| Formula | Space group | Theory | Result |
|---|---|---|---|
| tetragonal Co3Fe2Ni | P4mm | EAM (force field) | volume of the unit cell 67.62 Å³; number of formula units Z 1 |
| Mn3MoO6 | R-3 | DFT-PBEsol | unit-cell volume (hexagonal axes, Z = 6) 639.8 Å³ |
| ilmenite-type MgO3Sn | R-3 | r2SCAN+D3(BJ) | volume of the unit cell (hexagonal axes, 30 atoms) 335.1 Å³; volume per atom 11.17 Å³ |
| orthorhombic CuLi2O4P | Pmn21 | r2SCAN+U | conventional cell volume 161.4 Å³; number of formula units Z 2 |
| rhombohedral SSbSc2 | R3m | PET-MAD-S 1.6 (machine-learned potential) | conventional cell volume (hexagonal axes, 12 atoms) 264.1 Å³; volume per atom 22.01 Å³ |
| Sr3CaPt6Cu2 | R3m | PET-OMat-S (machine-learned potential) | unit cell volume (hexagonal axes, 36 atoms) 704.2 Å³; volume per atom 19.56 Å³ |
| orthorhombic In2O4Ta | Imma | DFT-PBEsol | conventional cell volume 436.8 Å³; number of formula units Z 4 |
| cubic ordered AlAs0.25P0.75 | P-43m | DFT-r2SCAN | volume of the conventional unit cell (8 atoms) 169.0 Å³ |
| cubic KO3Ta | Pm-3m | DFT-r2SCAN | cell volume (5 atoms) 63.80 Å³ |
| tetragonal Au3Y4Zn | P4/mmm | DFT-PBEsol | cell volume V 177.6 Å³; number of atoms in the cell 8 |
| TaMoCO | P3m1 | DFT-r2SCAN | unit cell volume (Z = 1) 43.60 Å³ |
| tetragonal Ga2N4SnZn | I-4 | DFT-HSE06 | volume of the unit cell 197.6 Å³; number of atoms in the cell 16 |